Simulation summary

We ran DFT (PBEsol) on Sr₂SnMnO₆ (P4/mmm) (remark: not the ground state) and found that its magnetic moment is 3.04 μB/formula unit.
When W₃N₂ (R-3m) is calculated with vdW-DF-cx, the magnetic moment is 0.00 μB/formula unit.
We ran r2SCAN meta-GGA on Hf₃Co₄Ru₂Sn₃ (I4/mmm) and found that its magnetic moment is 4.00 μB/formula unit.
We ran r2SCAN meta-GGA on Ta₂P (P6₃/mmc) and found that its magnetic moment is 0.00 μB/formula unit.
When Na6CoSi2O8 (P-1) is calculated with r2SCAN meta-GGA (remark: another spin order may be lower), the magnetic moment is 2.99 μB/formula unit.
We ran DFT (PBEsol) on FeCo₃Pt₂ (P2/m) (remark: another spin order may be lower) and found that its magnetic moment is 8.45 μB/formula unit.
When TiGeVO₆ (P-42₁m) is calculated with r2SCAN+U, the magnetic moment is 0.00 μB/formula unit.
When Fe₂Ni₅ (C2/c) is calculated with r2SCAN+rVV10, the magnetic moment is 9.61 μB/formula unit.
We ran r2SCAN meta-GGA on GeSi₂P₃ (P4/m) and found that its magnetic moment is 0.00 μB/formula unit.
We ran HSE06 hybrid DFT on Sr2MnZnO2S2 (P3m1) (remark: other calculations of this phase find no net moment) and found that its magnetic moment is 5.00 μB/formula unit.
We ran r2SCAN meta-GGA on BaScCo₃ (P4/nmm) and found that its magnetic moment is 4.03 μB/formula unit.
When VFeCo₂N (Pmmm) is calculated with revPBE (remark: another spin order may be lower), the magnetic moment is 3.05 μB/formula unit.
We ran rev-vdW-DF2 on Ru₂Co₂Ni (P2/m) (remark: another spin order may be lower) and found that its magnetic moment is 3.64 μB/formula unit.
When IrCoAl₂ (P4/mmm) is calculated with DFT (PBEsol), the magnetic moment is 0.16 μB/formula unit.
When In₄S₃ (Pnnm) is calculated with r2SCAN+rVV10, the magnetic moment is 0.00 μB/formula unit.
When SnO(SO₄) (Pnma) is calculated with HSE06 hybrid DFT, the magnetic moment is 0.00 μB/formula unit.
When (NH4)8(ClO4)(IO4)7 (P1) is calculated with HSE06+D3, the magnetic moment is 0.00 μB/formula unit.
When Li₈Sb₃ (Immm) is calculated with r2SCAN+rVV10, the magnetic moment is 0.00 μB/formula unit.
We ran r2SCAN meta-GGA on NbNi (R-3m) (remark: the magnetic order is undecided) and found that its magnetic moment is 0.3 μB/formula unit.
We ran revPBE on HfNbV₂O₈ (P2/m) (remark: another spin order may be lower) and found that its magnetic moment is 3.00 μB/formula unit.
When BaPbLuTaO6 (R3) is calculated with r2SCAN meta-GGA, the magnetic moment is 0.00 μB/formula unit.
We ran r2SCAN+rVV10 on CuBrCl (Cm) and found that its magnetic moment is 0.00 μB/formula unit.
We ran r2SCAN meta-GGA on Sc5Co4Ga (P4/mmm) (remark: other calculations of this phase find no net moment) and found that its magnetic moment is 1.55 μB/formula unit.
When Tl₃WO₃F₃ (P2₁) is calculated with r2SCAN+rVV10, the magnetic moment is 0.00 μB/formula unit.
When CdGeTe₂ (P3m1) is calculated with r2SCAN+rVV10, the magnetic moment is 0.00 μB/formula unit.
We ran r2SCAN meta-GGA on Ba₃V₄O₁₃ (C2/c) and found that its magnetic moment is 0.00 μB/formula unit.
We ran r2SCAN meta-GGA on Cs₂BaHf₂O₆ (I4/mmm) and found that its magnetic moment is 0.00 μB/formula unit.
When Ra₂La₂Mn₄O₁₁ (Cmmm) is calculated with r2SCAN+U, the magnetic moment is 0.00 μB/formula unit.
We ran r2SCAN meta-GGA on Sr₅Hf₂Ta₁₁Fe₈Ru₄Sb₁₃S₅ (P-4m2) and found that its magnetic moment is 0.00 μB/formula unit.
We ran r2SCAN+U on Fe₃MoO₆ (R-3) and found that its magnetic moment is 0.00 μB/formula unit.
We ran PBE0 on GdAg₂ (I4/mmm) (remark: in its own antiferromagnetic order) and found that its magnetic moment is 0.00 μB/formula unit.
When MgPtTe (F-43m) is calculated with r2SCAN meta-GGA, the magnetic moment is 0.00 μB/formula unit.